DFT-LDA run on Ba2SnTiO6 (Fm-3m) finished: ΔE (vs. P4/mmm phase) = -9.45 meV atom⁻¹